DFT results

When the La-Ag-Al compound La11Ag4Al9 in Cmmm, orthorhombic is calculated with r2SCAN, the formation enthalpy is -0.35 eV atom⁻¹.
When the Li-Hf-Ir-Sn compound LiHfIrSn in F-43m, cubic is calculated with PET-OMAD-S (machine-learned potential) (remark: without LO-TO splitting), the highest Γ-point phonon frequency is 369 1/cm.
We ran r2SCAN with HSE06 band edges on an O-site vacancy in 3R-LaCuO2 (Δμ at the growth limit of lowest defect ΔHf) (remark: further charges may be stable) and found that its E_form at the VBM (q = +2) is 0.26 eV, its E_form at the VBM (q = +1) is 1.79 eV and its E_form at the VBM (q = 0) is 3.70 eV.
When WPtCuZn in F-43m is calculated with PBEsol, the formation enthalpy is 0.11 eV atom⁻¹.
We ran r2SCAN on YScPtGa in Amm2 and found that its average net Bader charge per Y atom is 1.62 e, its average net Bader charge per Sc atom is 1.60 e, its average net Bader charge per Pt atom is -2.05 e and its average net Bader charge per Ga atom is -1.16 e.
We ran HSE06 on Cd1 Hg1 Mg1 Se4 Zn1 in Pm, monoclinic ((2+2) SL) and found that its average distance from Zn to its 4 nearest neighbors is 2.504 Å and its average distance from Hg to its 4 nearest neighbors is 2.657 Å.
When the Ta-W compound Ta5W in Cmmm, orthorhombic is calculated with r2SCAN, the dNN(Ta–W) is 2.78 Å and the first-neighbor distance r(Ta–Ta) is 2.84 Å.
We ran r2SCAN+rVV10 on strontium platinum nitride (Sr8PtN4) in R-3m, rhombohedral and found that its rigidity modulus is 20 GPa and its Young's modulus of elasticity is 50 GPa.
We ran r2SCAN+rVV10 shifted to the HSE06 gap on Br9 Rb3 Sb2 in P21/c, monoclinic and found that its static index of refraction (electronic only) is 2.11, its optical permittivity ε_opt is 4.46, its RI at 589 nm is 2.29, its birefringence Δn at long wavelengths is 0.032, its 589 nm birefringence is 0.050 and its Vd is 6.4.
We ran HSE06 on Ba1 Ge1 N2 in Cmce, orthorhombic and found that its computed VBM–CBM gap is 3.41 eV.
We ran r2SCAN on yttrium platinum indium germanide (Y2Pt4InGe3) in P-4m2, tetragonal and found that its electronic density of states N(EF) with SO coupling is 0.53 per eV per atom.
We ran r2SCAN+rVV10 on K3Ba2PaS6 in C2/m and found that its ΔE_hull is 0.0 meV per atom, its cohesive energy Ec is 4.71 eV atom⁻¹, its volumetric mass density is 3.75 g/cm3 and its formation enthalpy with spin-orbit coupling is -2.005 eV atom⁻¹.
We ran r2SCAN with HSE06 band edges on a S-on-N substitution in strontium chromium nitride (Sr2CrN3) in P-1, triclinic (Wyckoff position 2i (0.13, 0.35, 0.74)) and found that its unpaired-spin count for q = +1 is 0.00 and its unpaired-spin count for q = 0 is 1.
We ran r2SCAN on palladium germanide (Pd2Ge3) in Pnma, orthorhombic and found that its average volume per atom is 17.2 Å³ per atom.
We ran r2SCAN on Cu4 O17 P4 Sr1 Ti1 in P4212, tetragonal and found that its formation enthalpy is -2.19 eV atom⁻¹.
We ran optPBE-vdW on the Ni-Ru-Co compound NiRu3Co4 in C222, orthorhombic and found that its average volume per atom is 12.0 Å³ per atom.
We ran r2SCAN with spin–orbit coupling on conduction-band electrons in iridium(III) selenide in R-3c, rhombohedral (remark: The undoped crystal's own electrons and holes change the coefficient by 10 μV/K or more up to 10¹⁸ per cm³ at 600 K and up to 10²⁰ at 900 K, and the second set's often at heavier doping and lower temperature too. Those values, of which some even have their sign reversed, hang on the gap, and on giving electrons and holes the same relaxation time. r2SCAN usually makes a gap too narrow. HSE06 gives these bands a gap of 1.07 eV) and found that its Seebeck coefficient at 900 K and a carrier concentration of 1e+18 cm⁻³ is 15 μV/K, its Seebeck coefficient at 900 K and a carrier concentration of 1e+19 cm⁻³ is -183 μV/K, its Seebeck coefficient at 900 K and a carrier concentration of 1e+20 cm⁻³ is -376 μV/K and its Seebeck coefficient at 900 K and a carrier concentration of 1e+21 cm⁻³ is -205 μV/K.
When lanthanum chromium cobalt oxide (La2CrCoO6) in R-3, rhombohedral is calculated with r2SCAN+rVV10, the average volume per atom is 11.7 Å³ per atom.
We ran HSE06 on a pair made of a Ca-on-Ga substitution and a Ca-on-Ga substitution in wurtzite gallium nitride (remark: the host may rearrange around Ca_Ga–Ca_Ga(+1)) and found that its defect magnetic moment μ in the q = +1 state is 1 μ_B.
When a pair made of a C-on-O substitution and a Zr-on-Al substitution in alpha-alumina is calculated with HSE06, the binding energy of the complex (Fermi level in the middle of the gap, > 0 is attractive) is 1.23 eV and the binding energy of the complex (neutral defects, > 0 is attractive) is 3.62 eV.
We ran r2SCAN with spin–orbit coupling on lithium copper nitride (Li7Cu2N3) in R-3m, rhombohedral and found that its valence-band spin-splitting energy is 0.00 meV, its α (VB spin splitting) is 0.00 eV Å, its spin splitting ΔCB is 0.00 meV and its spin-splitting strength α in the conduction band is 0.00 eV Å.
We ran HSE06@PBE on yttrium gallium nitride (YGaN2) in P3m1, trigonal (same cell size and shape as InGaN2) and found that its computed VBM–CBM gap is 2.71 eV.
When the Sr-Ca-Sn compound SrCaSn in Pnma, orthorhombic is calculated with r2SCAN with spin–orbit coupling (remark: The undoped crystal's own electrons and holes change the coefficient by 10 μV/K or more up to 10¹⁸ per cm³ at 600 K and up to 10¹⁹ at 900 K, and the second set's often at heavier doping and lower temperature too. Those values, of which some even have their sign reversed, hang on the gap, and on giving electrons and holes the same relaxation time. r2SCAN usually makes a gap too narrow. HSE06 gives these bands a gap of 0.64 eV), the intrinsic σ/τ at 300 K is 3.8e-05 ×10¹⁸ per Ω m s, the intrinsic σ/τ at 600 K is 0.023 ×10¹⁸ per Ω m s and the intrinsic σ/τ at 900 K is 0.26 ×10¹⁸ per Ω m s.
When neodymium ruthenium germanide (NdRu2Ge2) in I4/mmm, tetragonal is calculated with r2SCAN, the absolute value of the nuclear quadrupole coupling constant of germanium is 38.1 MHz and the Ge NQR frequency ν_NQR (highest line) is 6.35 MHz.